hexagonal Ca2MgIr3 (space group P6_3/mmc); r²SCAN; unit cell volume: 221.9 Å³; number of formula units Z: 2
rhombohedral Cs2CdSeSO6 (space group R3m); GGA-PBEsol; unit cell volume (hexagonal axes, Z = 3): 591.9 Å³
hexagonal Zr3Sn (space group P6_3/mmc); r²SCAN; unit cell volume (8 atoms): 178.5 Å³; volume per atom: 22.32 Å³
orthorhombic Ni2Ir (space group Cmcm); r²SCAN; unit-cell volume (Z = 4): 142.9 Å³
orthorhombic WSi2C3 (space group Imm2); r²SCAN; volume of the unit cell (12 atoms): 134.5 Å³; volume per atom: 11.20 Å³
tetragonal Mn2NiSn6 (space group I4/m); r²SCAN; unit cell volume: 726.8 Å³; number of atoms in the cell: 36
orthorhombic Ti3MoIn2 (space group Cmmm); r2SCAN+SOC; cell volume V: 213.4 Å³; number of atoms in the cell: 12
monoclinic SnSi4Ge2C (space group Pm); r²SCAN; cell volume: 155.9 Å³; number of atoms in the cell: 8